Au$_{2}$Ca$_{2}$SbP in P3m1
functional: r2SCAN
G: 30.2 GPa
tensile modulus: 78.0 GPa
Poisson's ratio: 0.29
ρ$_{calc}$: 7.46 g/cm^3
bulk modulus: 55.9 GPa
elastic anisotropy (universal index): 0.74

potassium ditelluride (K$_{2}$Te$_{2}$) in P$\bar{6}$2m
functional: r²SCAN+rVV10
G: 7.9 GPa
tensile modulus: 20.3 GPa
Poisson's ratio: 0.28
ρ$_{calc}$: 3.31 g/cm^3
bulk modulus: 15.7 GPa
elastic anisotropy (universal index): 0.38